DFT results

- CW2 (space group P-31m): PBEsol net spin moment 0.0 μB/atom
- O3ThZn (space group Pnma): r2SCAN net spin moment 0.0 μB/atom
- Cl6MnNa2Sr (space group R3): r2SCAN+U+rVV10 net spin moment 0.5 μB/atom
- SbV (space group Pmma): r2SCAN+rVV10 net spin moment 0.1 μB/atom
- F6InP (space group R-3): r2SCAN net spin moment 0.0 μB/atom
- F6K2U(10-10) surface (space group P-62m), 11.3 Å film: HSE06 net spin moment 0.2 μB/atom
- Cu3Ga2Sc (space group P6_3/mmc): r2SCAN net spin moment 0.0 μB/atom
- S4Zr3 (space group Cmmm): r2SCAN net spin moment 0.0 μB/atom
- Zr3PoCl7 (space group P1): r2SCAN+rVV10 net spin moment 0.0 μB/atom
- Mg3WO6 (space group Pc): r2SCANh net spin moment 0.0 μB/atom
- cubic perovskite NiO3Sm, started as Pm-3m: rVV10+U+SOC net spin moment 1.2 μB/atom
- Ga12Mg17 (space group I-43m): r2SCAN net spin moment 0.0 μB/atom
- CaCu5-type Cu5Gd: r2SCAN net spin moment 1.2 μB/atom
- CoGdPb5 (space group P4/mmm), -1% biaxial strain in the (001) plane: HSE06 net spin moment 1.3 μB/atom
- 21R hexagonal perovskite Ba7Ca2Mn5O20: r2SCAN+U net spin moment 0.0 μB/atom
- S3Ta2, (110) thin film, about 11 Å thick, with Mo for the outermost Ta: r2SCAN net spin moment 0.0 μB/atom
- O3RuSb (space group Pm-3m): PBEsol (remark: doubtful) net spin moment 0.2 μB/atom
- AuMnS2Tl (space group Cmme): r2SCAN net spin moment 0.0 μB/atom
- FeMnPdRh (space group I-4m2): LDA net spin moment 0.0 μB/atom
- FeNaPd2 (space group P4/mmm): r2SCAN net spin moment 0.0 μB/atom
- Fe4Si4Zr3 (space group Immm): r2SCAN net spin moment 0.0 μB/atom
- Bi2SiTe4 (space group R-3m): HSE06+D3 net spin moment 0.0 μB/atom
- BaO4Zn3 (space group Pmn2_1): r2SCAN net spin moment 0.0 μB/atom
- GaMnO5Sn (space group Pnnm): r2SCAN+U net spin moment 0.0 μB/atom
- CoO7P2Sr (space group P2_1/c): r2SCAN+U net spin moment 0.0 μB/atom
- Ag3Bi2Sn5 (space group P-3m1): r2SCAN+rVV10 net spin moment 0.0 μB/atom
- A15 GeV3 (space group Pm-3n): LAK (remark: in its own antiferromagnetic order) net spin moment 0.0 μB/atom
- AuNbV (space group P-1): r2SCAN net spin moment 0.0 μB/atom
- I6Na2U (space group R-3): TASK net spin moment 0.2 μB/atom
- CaRh4Ge2 (space group P42/mnm): r2SCAN net spin moment 0.0 μB/atom
- Al6CrGa12 (space group P-1): r2SCAN net spin moment 0.0 μB/atom
- AgV3O8 (space group P21/m): r2SCAN net spin moment 0.0 μB/atom